Simulation summary

| Compound | Symmetry | Case | Functional | Result |
|---|---|---|---|---|
| CaAgScS3 | P21/m, monoclinic | Ho dopant on a Ca site, at the allowed chemical potentials that minimize its formation energy | r2SCAN with HSE06 band edges | formation energy with Fermi level in mid gap 0.44 eV |
| Ac2TiVO6 | P21/c, monoclinic | - | r2SCAN+U | mean Bader charge (Ac) 2.26 e; mean Bader charge (Ti) 2.30 e; mean Bader charge (V) 1.61 e; mean Bader charge (O) -1.40 e |
| Ca4PtGa3 | Pmm2, orthorhombic | - | r2SCAN | elastic constant (C11) 46.7 GPa; elastic constant (C12) 34.0 GPa; elastic constant (C13) 35.1 GPa; elastic constant (C22) 93.6 GPa; elastic constant (C23) 26.9 GPa; elastic constant (C33) 71.5 GPa |
| Sm3Au3Bi4 | I-43d, cubic | temp. 600 K | r2SCAN+rVV10 | frequency below which heat is carried (50%) 23 cm-1; frequency below which heat is carried (90%) 57 cm-1 |
| Sr3CaRu2O9 | P21/c | - | r2SCAN | distance to the next valence band of its spin 0.00 eV |
| Tl3CdPu2S6 | C2/m, monoclinic | - | r2SCAN+rVV10 | distance to the next valence band of its spin 0.00 eV |
| PaAgSbN | P4/nmm, tetragonal | - | HSE06 | calculated band gap 0.00 eV |
| B0.923Al0.077As | F-43m, cubic | randomly substituted solid solution | r2SCAN | mixing energy 66.0 meV/atom; interaction parameter 1.859 eV per shared site; density 5.04 g/cm³; volume above Vegard's law 0.3 % |